First-principles data

| compound | symmetry | functional | result |
|---|---|---|---|
| SrCa2Cr3Ni3P6 | F222 | DFT (PBEsol) | cell volume (60 atoms) 939.3 Å³ |
| Al₄In₈P₆Sb₃As₃ | Cm | r2SCAN meta-GGA | unit-cell volume 1282 Å³; number of formula units Z 2 |
| Au₃₁AgS₁₆ | R3̄m | B3LYP | cell volume V (hexagonal axes) 3793 Å³; number of atoms in the cell 144; volume per atom 26.34 Å³ |
| SrCoO2 | I-42d | r2SCAN+U | unit cell volume 225.6 Å³; number of atoms in the cell 16; volume per atom 14.10 Å³ |
| Heusler InPd₂Er | - | r2SCAN+rVV10 | cell volume V 295.8 Å³; number of atoms in the cell 16; volume per atom 18.49 Å³ |
| dysprosium diselenide | P4/nmm | r2SCAN meta-GGA | volume of the unit cell 136.4 Å³; number of atoms in the cell 6 |
| Cu2BeSiSe2S2 | P1 | HSE06 hybrid DFT | volume of the unit cell (Z = 1) 146.1 Å³ |
| ZrMg₂SiO₆ | R3 | MACE-MPA-0 (machine-learned potential) | volume of the conventional unit cell (hexagonal axes) 310.7 Å³; number of atoms in the cell 30 |